DFT results

crystal; space group; measured; functional; result
Na2Li5Sn4; No. 166; -; r2SCAN meta-GGA; "shear modulus of elasticity 11.6 GPa; modulus of elasticity in tension 30.0 GPa; Poisson's ratio 0.30; mass density 3.61 g/cm³; bulk modulus (K) 24.9 GPa; universal anisotropy index A^U 2.4"
RbBa4Sb3O; No. 140; -; r²SCAN+rVV10; "shear modulus of elasticity 18 GPa; modulus of elasticity in tension 45 GPa"
CuFe2GeC2O4F12; No. 12; -; r²SCAN+rVV10; "shear modulus of elasticity 26 GPa; modulus of elasticity in tension 68 GPa"
BaRuRhP2; I-4m2; -; r2SCAN meta-GGA; "shear modulus of elasticity 55.1 GPa; modulus of elasticity in tension 140 GPa; Poisson's ratio 0.27; mass density 6.72 g/cm³; bulk modulus (K) 94.9 GPa; universal anisotropy index A^U 1.5"
Ti2FeRu; No. 225; -; r2SCAN meta-GGA; "shear modulus of elasticity 114 GPa; modulus of elasticity in tension 290 GPa"
Cu2Mn(AsO4)2; No. 2; -; r²SCAN+U; "shear modulus of elasticity 38.5 GPa; modulus of elasticity in tension 102 GPa; Poisson's ratio 0.33; mass density 4.87 g/cm³; bulk modulus (K) 94.5 GPa; universal anisotropy index A^U 2.4"
Ti4Ta2Mo; P-1; -; r2SCAN meta-GGA; "shear modulus of elasticity 33.7 GPa; modulus of elasticity in tension 93.9 GPa; Poisson's ratio 0.39; mass density 8.99 g/cm³; bulk modulus (K) 147 GPa; universal anisotropy index A^U 2.0"
TiTa3C4; No. 221; -; r2SCAN meta-GGA; "shear modulus of elasticity 235 GPa; modulus of elasticity in tension 568 GPa"
NbNi2Te3; No. 11; -; r²SCAN+rVV10; "shear modulus of elasticity 19.8 GPa; modulus of elasticity in tension 50.6 GPa; Poisson's ratio 0.28; mass density 7.20 g/cm³; bulk modulus (K) 32.1 GPa; universal anisotropy index A^U 2.7"
C10H10Ag3N3O12S2; No. 7; -; r²SCAN+rVV10; "shear modulus of elasticity 9.5 GPa; modulus of elasticity in tension 25.7 GPa; Poisson's ratio 0.35; mass density 2.96 g/cm³; bulk modulus (K) 25.2 GPa; universal anisotropy index A^U 1.6"
CuIn2SeS3; P1; -; r2SCAN meta-GGA; "shear modulus of elasticity 12.0 GPa; modulus of elasticity in tension 32.5 GPa; Poisson's ratio 0.35; mass density 4.59 g/cm³; bulk modulus (K) 36.5 GPa; universal anisotropy index A^U 3.3"
PdSi3As2; P1; -; r2SCAN meta-GGA; "shear modulus of elasticity 64.1 GPa; modulus of elasticity in tension 159 GPa; Poisson's ratio 0.24; mass density 5.05 g/cm³; bulk modulus (K) 102 GPa; universal anisotropy index A^U 0.98"
Co2TiIn; No. 225; -; r2SCAN meta-GGA; "shear modulus of elasticity 90 GPa; modulus of elasticity in tension 225 GPa"
CaYPd8B2; No. 191; -; r2SCAN meta-GGA; "shear modulus of elasticity 55.2 GPa; modulus of elasticity in tension 147 GPa; Poisson's ratio 0.33; mass density 8.73 g/cm³; bulk modulus (K) 146 GPa; universal anisotropy index A^U 0.48"
TaO(AsO4); No. 5; -; r2SCAN meta-GGA; "shear modulus of elasticity 76 GPa; modulus of elasticity in tension 171 GPa"
Ba2LaCu2CoO7; No. 47; -; r²SCAN+U; "shear modulus of elasticity 60.6 GPa; modulus of elasticity in tension 156 GPa; Poisson's ratio 0.28; mass density 6.55 g/cm³; bulk modulus (K) 116 GPa; universal anisotropy index A^U 0.39"
CaIr4Ge2; No. 136; -; r2SCAN meta-GGA; "shear modulus of elasticity 76.7 GPa; modulus of elasticity in tension 204 GPa; Poisson's ratio 0.33; mass density 13.7 g/cm³; bulk modulus (K) 197 GPa; universal anisotropy index A^U 0.98"
CaNb2O4; No. 57; -; r²SCAN+rVV10; "shear modulus of elasticity 79 GPa; modulus of elasticity in tension 204 GPa"
TiMn2Rh3; No. 123; -; r2SCAN meta-GGA; "shear modulus of elasticity 87.7 GPa; modulus of elasticity in tension 227 GPa; Poisson's ratio 0.30; mass density 9.01 g/cm³; bulk modulus (K) 185 GPa; universal anisotropy index A^U 0.11"
Pr2Co2Al; Immm; -; r2SCAN meta-GGA; "shear modulus of elasticity 22.7 GPa; modulus of elasticity in tension 61.5 GPa; Poisson's ratio 0.35; mass density 6.75 g/cm³; bulk modulus (K) 69.4 GPa; universal anisotropy index A^U 0.53"
AlCrSbO6; No. 102; -; r²SCAN+U; "shear modulus of elasticity 111 GPa; modulus of elasticity in tension 288 GPa; Poisson's ratio 0.30; mass density 5.50 g/cm³; bulk modulus (K) 233 GPa; universal anisotropy index A^U 1.2"
AgMnAs2O7; C2; -; r²SCAN+U; "shear modulus of elasticity 20.9 GPa; modulus of elasticity in tension 58.5 GPa; Poisson's ratio 0.40; mass density 5.09 g/cm³; bulk modulus (K) 95.2 GPa; universal anisotropy index A^U 38"
Ba2YScTe5; Cmc21; -; r²SCAN+rVV10; "shear modulus of elasticity 18.7 GPa; modulus of elasticity in tension 47.9 GPa; Poisson's ratio 0.28; mass density 5.42 g/cm³; bulk modulus (K) 35.4 GPa; universal anisotropy index A^U 0.41"
ScNbSnC; P63mc; -; r2SCAN meta-GGA; "shear modulus of elasticity 85.7 GPa; modulus of elasticity in tension 212 GPa; Poisson's ratio 0.24; mass density 6.70 g/cm³; bulk modulus (K) 135 GPa; universal anisotropy index A^U 0.00"
CsMo3Te3; No. 176; -; r²SCAN+rVV10; "shear modulus of elasticity 18.3 GPa; modulus of elasticity in tension 46.1 GPa; Poisson's ratio 0.26; mass density 6.53 g/cm³; bulk modulus (K) 26.0 GPa; universal anisotropy index A^U 3.0"
VBO4; No. 82; -; r2SCAN meta-GGA; "shear modulus of elasticity 25 GPa; modulus of elasticity in tension 52 GPa"
ScTaNi4Al2; No. 123; -; r2SCAN meta-GGA; "shear modulus of elasticity 65.3 GPa; modulus of elasticity in tension 173 GPa; Poisson's ratio 0.33; mass density 7.98 g/cm³; bulk modulus (K) 167 GPa; universal anisotropy index A^U 0.47"
B27-titanium monoboride; -; Young's modulus = 467 GPa (whisker); r2SCAN meta-GGA; "shear modulus of elasticity 202 GPa; modulus of elasticity in tension 462 GPa"
Li4MnNbW2O12; No. 1; -; r2SCAN meta-GGA; "shear modulus of elasticity 76 GPa; modulus of elasticity in tension 188 GPa"
KSr2As; No. 166; -; r²SCAN+rVV10; "shear modulus of elasticity 5 GPa; modulus of elasticity in tension 13 GPa"
Hg6Tl; No. 123; -; r²SCAN+rVV10; "shear modulus of elasticity 4 GPa; modulus of elasticity in tension 11 GPa"
KF·2H2O; Pmc21; density = 1.671 g/cm³ (orthorhombic); r²SCAN+rVV10; "shear modulus of elasticity 7.8 GPa; modulus of elasticity in tension 21.4 GPa; Poisson's ratio 0.36; mass density 1.75 g/cm³; bulk modulus (K) 26.2 GPa; universal anisotropy index A^U 0.82"